Computed values

ordered Sr<sub>2</sub>Ta<sub>0.5</sub>Nb<sub>0.5</sub>NO<sub>3</sub> (No. 38) was studied in DFT (LDA) (remark: doubtful), where its hole conductivity effective mass (directional harmonic mean) equals 0.490 m₀.
Mn2TiAl (P4/mmm) was studied in DFT-r2SCAN, where its wavelength of the dip in R(λ) equals 560 nm and its minimum reflectance of the dip equals 47 %.
Within DFT-r2SCAN, Rb<sub>2</sub>PtC<sub>2</sub> (No. 164) (temperature: 600 K) is found to have a phonon thermal conductivity (κ<sub>ph</sub>) of 2.9 W m-1 K-1, a lattice contribution to thermal conductivity in the isotopically pure limit of 2.9 W m-1 K-1, a lattice thermal conductivity of a polycrystal with 100 nm grains of 2.7 W m-1 K-1, a lattice contribution to the thermal diffusivity of 2.0 mm²/s, an isochoric heat capacity per unit volume of 1.45 MJ/(m³ K) and an anharmonic phonon line width in % of frequency (heat-capacity-weighted average) of 6.6.
Within DFT-r2SCAN, NiSiAsP<sub>2</sub> (No. 8) is found to have a reflectivity (450 nm) of 44 %, a reflectivity (550 nm) of 45 %, a reflectivity (633 nm) of 42 % and a reflectivity (650 nm) of 41 %.
CuAl<sub>5</sub>O<sub>8</sub> (No. 216) was studied in DFT-PBEsol, where its m<sub>e</sub>* equals 0.37 m₀.
MgCdO2 (Cm) was studied in r2SCAN + SOC, where its thermopower S (undoped, best-conducting direction, 900 K) equals -438 μV/K, its undoped Seebeck coefficient along the second-best conducting direction at 900 K equals -811 μV/K and its thermopower S at 900 K (undoped, direction of third-highest electrical conductivity) equals -820 μV/K.
Within DFT-r2SCAN, YFe6Si6 (P6/mmm) is found to have an Y 4d contribution to N(E<sub>F</sub>) in states per eV per Y atom of 0.51, a Fe 3d contribution to N(E<sub>F</sub>) in states per eV per Fe atom of 0.47 and a Si 3p contribution to N(E<sub>F</sub>) in states per eV per Si atom of 0.12.
Within r2SCAN (on a learned potential's structures, which DFT didn't relax again where its forces were small, with any size correction from that potential's own relaxations), hexagonal ZnTiO<sub>3</sub> is found to have an activation energy for oxygen migration by the vacancy mechanism along the most favourable path of 0.77 eV.
Within r2SCAN+U, Ni<sub>2</sub>FeRhO<sub>6</sub> (No. 146) is found to have an average phonon frequency of the Ni atoms of 245 cm-1, an average phonon frequency of the Fe atoms of 232 cm-1, an average phonon frequency of the Rh atoms of 260 cm-1 and an average phonon frequency of the O atoms of 439 cm-1.
Ba<sub>4</sub>Nb<sub>3</sub>O<sub>12</sub> (No. 186) was studied in DFT-r2SCAN, where its V/N equals 14.9 Å³ per atom.
Within TASK, ordered In<sub>0.75</sub>Al<sub>0.25</sub>As<sub>0.25</sub>Sb<sub>0.75</sub> (No. 8) is found to have a m<sub>e</sub>* of 0.06 m₀.
Within HISS, VNb (No. 25) (remark: doubtful: it relaxed to a cell whose proportions differ from the given one's by over 8%) is found to have a lowest Γ-point phonon frequency excluding acoustic modes (imaginary reported as negative) of 59.22 cm-1.
Within DFT-r2SCAN, Zr<sub>6</sub>RuN<sub>4</sub> (No. 63) is found to have an interband imaginary permittivity ε″ at 0.5 eV of 67, an interband imaginary permittivity ε″ at 0.75 eV of 44, an interband imaginary permittivity ε″ at 1 eV of 41, an interband imaginary permittivity ε″ at 1.25 eV of 32, an interband imaginary permittivity ε″ at 1.5 eV of 26 and an interband imaginary permittivity ε″ at 2 eV of 17.
CrPd<sub>3</sub> (No. 139) was studied in DFT-r2SCAN, where its closest Cr–Pd contact distance equals 2.75 Å and its closest Pd–Pd contact distance equals 2.75 Å.
Within DFT-r2SCAN, YAu<sub>2</sub>ZnAl<sub>2</sub> (No. 164) is found to have an elastic stiffness C11 of 191 GPa, an elastic stiffness C12 of 106 GPa, an elastic stiffness C13 of 64.0 GPa, an elastic stiffness C33 of 120 GPa, an elastic stiffness C44 of 19.4 GPa and an elastic stiffness C14 of -11.0 GPa.
The Ni<sub>Mo</sub> defect in Al<sub>2</sub>MoO<sub>6</sub> (No. 136) was studied in DD-RSH-CAM (remark: further charges may be stable), where its E(0/-1) - E<sub>VBM</sub> equals 0.83 eV, its E<sub>CBM</sub> - E(0/-1) equals 2.22 eV, its E(-1/-2) - E<sub>VBM</sub> equals 1.84 eV and its E<sub>CBM</sub> - E(-1/-2) equals 1.21 eV.
Within r2SCAN with HSE06 band edges, the Na<sub>B</sub> defect in Al<sub>7</sub>BN<sub>8</sub> (No. 8) (remark: further charges may be stable) is found to have an E(-1/-2) - E<sub>VBM</sub> of 1.72 eV and an E<sub>CBM</sub> - E(-1/-2) of 3.36 eV.
C<sub>16</sub>H<sub>10</sub>Cu<sub>3</sub>N<sub>7</sub>S<sub>3</sub> (No. 1) was studied in r2SCAN+rVV10 shifted to the HSE06 gap, where its n(589 nm) at 46° from the b axis equals 1.82, its n(589 nm) at 45° from the b axis equals 2.08 and its refractive index for 589 nm light polarised at an angle of 29° to the a-axis equals 2.45.
BaCrF4 (C2/m) was studied in r2SCAN+U, where its E<sub>hull</sub> equals 75 meV per atom and its crystallographic density D<sub>x</sub> equals 4.18 g cm⁻³.
Within DFT-r2SCAN, Y<sub>3</sub>RuAl<sub>3</sub>Si<sub>2</sub> (No. 189) is found to have a wavelength of the dip in R(λ) of 570 nm and a minimum reflectance of the dip of 45 %.
Ni<sub>12</sub>GaSn<sub>3</sub> (No. 123) was studied in DFT-r2SCAN, where its elastic stiffness C11 equals 275 GPa, its elastic stiffness C12 equals 139 GPa, its elastic stiffness C13 equals 152 GPa, its elastic stiffness C33 equals 263 GPa, its elastic stiffness C44 equals 113 GPa and its elastic stiffness C66 equals 110 GPa.
a-Te<sub>90</sub>As<sub>10</sub> was studied in r2SCAN+rVV10 (remark: a learned potential made the glass; its conductivities tend to be high), where its minimum thermal conductivity at 300 K (Cahill-Pohl model) equals 0.22 W m-1 K-1, its Cahill–Pohl κ<sub>min</sub> in the high-temperature limit equals 0.22 W m-1 K-1, its v<sub>L</sub> equals 2.12 km/s and its transverse sound velocity v<sub>t</sub> equals 1.14 km/s.
Within DFT-r2SCAN, ScRu2Bi (Fm-3m) is found to have a wavelength of the dip in R(λ) of 500 nm and a minimum reflectance of the dip of 46 %.
Nb2FeB2 (P4/mbm) was studied in DFT-r2SCAN, where its largest atomic magnetic moment equals 2.34 μB, its magnetisation μ<sub>0M</sub> equals 0.00 T, its magnitude of the spin polarization at the Fermi level equals 0.00 % and its energy advantage of parallel spin alignment over the best alternative arrangement equals -50 meV per magnetic atom.
CuFe<sub>3</sub>Cr<sub>8</sub>S<sub>16</sub> (No. 160) was studied in DFT-HSE06, where its calculated bandgap energy equals 1.03 eV.
Within r2SCAN+U, SrFeO2Cl (C2/m) is found to have a valence-band separation E<sub>v1</sub> − E<sub>v2</sub> within the VBM spin channel of 0.37 eV.
a-Si<sub>0.74</sub>La<sub>0.16</sub>Ta<sub>0.1</sub>O<sub>1.09</sub>N<sub>0.59</sub> was studied in a learned potential, where its dens. equals 3.924 g cm⁻³, its number density of atoms equals 72.901 atoms/nm³ and its coordination number averaged over all cations equals 4.576.
Within DFT-HSE06, BaZnTeO5 (C2/c) is found to have a calculated lowest direct bandgap of 3.32 eV, a calculated band-gap energy (incl. SOC) of 3.32 eV and a calculated minimum direct band gap with spin-orbit coupling of 3.32 eV.
Tl<sub>2</sub>Ag<sub>2</sub>TiSe<sub>4</sub> (No. 21) was studied in r2SCAN+rVV10, where its 6s orbital population per Tl atom (occupied states) equals 1.9, its Tl 6s-band center vs. VBM (occupied states) equals -4.89 eV, its 6p orbital population per Tl atom (occupied states) equals 0.9, its 4d orbital population per Ag atom (occupied states) equals 9.7, its Ag 4d-band center vs. VBM (occupied states) equals -3.94 eV and its 3d orbital population per Ti atom (occupied states) equals 2.8.
ordered BeZnTe<sub>0.5</sub>S<sub>1.5</sub> (No. 8) was studied in optPBE-vdW, where its V/N equals 19.4 Å³ per atom.
Within r2SCAN+rVV10, CuNpO<sub>2</sub>(TeO<sub>3</sub>)<sub>2</sub> (No. 2) is found to have a size of the spin moment per copper atom with spin-orbit interaction included of 0.64 μB and a size of the spin moment per neptunium atom with spin-orbit interaction included of 0.91 μB.
Al(OH)<sub>2</sub>Br·2H<sub>2</sub>O (No. 15) was studied in r2SCAN+rVV10, where its average phonon frequency of the Al atoms equals 430 cm-1, its average phonon frequency of the O atoms equals 469 cm-1, its average phonon frequency of the H atoms equals 1633 cm-1 and its average phonon frequency of the Br atoms equals 78 cm-1.